Compound, Space group, Method, Result
Sn3Bi2As6 (tin bismuth arsenide), R3m, r2SCAN+rVV10, energy above hull 50 meV/atom; cohesive energy 3.10 eV/atom; states at Fermi level 0.18 per eV per atom; unenhanced Sommerfeld coefficient 4.5 mJ/(mol K²); density 7.41 g/cm³; formation energy with spin-orbit coupling 0.001 eV/atom
Ba-Pt-Au compound Ba12PtAu6, R-3, DFT-r2SCAN, energy above hull 21 meV/atom; cohesive energy 3.29 eV/atom; states at Fermi level 0.78 per eV per atom; unenhanced Sommerfeld coefficient 35.1 mJ/(mol K²); density 6.08 g/cm³; formation energy with spin-orbit coupling -0.612 eV/atom
Ag6ZnSi (silver zinc silicide), P-6m2, "r2SCAN, quasi-harmonic to first order, at constant pressure, with the electrons' part, if any", heat capacity at constant pressure at 300 K by r2SCAN 210.4 J/(mol K)
Ni7Cu, Fm-3m, PBEsol+DMFT, electronic heat capacity coefficient γ 139.44 mJ/(mol K²)